Calculated properties

Compound; Symmetry; Method; Result
LaYInSn; Amm2, no. 38; r²SCAN; "site moments (La) 0.10 μB; site moments (Y) 0.12 μB"
Mg30CrVO32; P4/mmm, no. 123; r2SCAN+U; "site moments (Cr) 3.11 μB; site moments (V) -2.23 μB"
FeCo5; P-62m; r²SCAN; site moments (Fe) 2.85 μB
Ba4FePu3O12; P-1, no. 2; r2SCAN+U; site moments (Fe) 4.01 μB
L12 Pd3Au; Pm-3m, no. 221; r²SCAN; site moments (Pd) 0.25 μB
CaMnO(AsO4); P212121; r2SCAN+U; site moments (Mn) 3.29 μB
CsGaUI6; P-31c, no. 163; r2SCAN+U; site moments (I) 0.00 μB
Rb2RuCl6; Fm-3m, no. 225; r2SCAN+rVV10; "site moments (Ru) 1.35 μB; site moments (Cl) 0.05 μB"